First-principles data

hexagonal MnFeGa (space group P6₃/mmc)
functional: DFT-r2SCAN
Mn local moment: 3.31 μB
Fe local moment: 2.74 μB
Ga local moment: -0.11 μB